In4PAs2Sb (Pmm2) by PBE+D3(BJ) -> cell volume V 236.5 Å³, number of formula units Z 1, volume per atom 29.57 Å³
Sn2Cd2SeTe3 (Cmmm) by PET-OMAD-S (machine-learned potential) -> unit cell volume 441.4 Å³, number of formula units Z 2, volume per atom 27.59 Å³
rhombohedral AsI6InLi2 (R-3) by HSE -> unit cell volume (hexagonal axes) 1127 Å³, number of atoms in the cell 30
rhombohedral InMg2N (R-3m) by SCAN+rVV10 -> cell volume (hexagonal axes) 199.0 Å³, number of atoms in the cell 12
cubic Ba2O6TiZr (Fm-3m) by PBEsol+U -> cell volume 547.6 Å³, number of formula units Z 4, volume per atom 13.69 Å³
ScNi (Pm-3m) by B3LYP -> cell volume 32.04 Å³, number of atoms in the cell 2
skutterudite Ir2S3Sn3 by r²SCAN+rVV10 -> cell volume V (hexagonal axes) 1993 Å³, number of formula units Z 12
D022 Pd3V (I4/mmm) by PET-OMat-S (machine-learned potential) -> cell volume 116.9 Å³, number of atoms in the cell 8
hexagonal SnZr2 (P63/mmc) by GGA-PBEsol -> conventional cell volume (6 atoms) 128.6 Å³
rhombohedral C2HfZr (R-3m) by GGA-PBE -> unit-cell volume (hexagonal axes, 12 atoms) 151.9 Å³
trigonal BeCd2S2Se (P3m1) by PBE+D3(BJ) -> unit cell volume 132.5 Å³, number of formula units Z 1
orthorhombic S3TlU (Pnma) by r²SCAN+rVV10 -> conventional cell volume (20 atoms) 533.6 Å³
tetragonal GaRh4Sc2Zn (P4/mmm) by PET-MAD-S 1.6 (machine-learned potential) -> volume of the conventional unit cell 118.1 Å³, number of formula units Z 1
monoclinic LiSbTe2 (C2/m) by DFT-LDA -> unit cell volume (Z = 2) 217.9 Å³, volume per atom 27.24 Å³
orthorhombic Al2Pd2PtZn (Pmc21) by r²SCAN -> cell volume V 170.2 Å³, number of atoms in the cell 12
orthorhombic Co5GeLa12 (Immm) by r²SCAN -> unit cell volume 989.3 Å³, number of formula units Z 2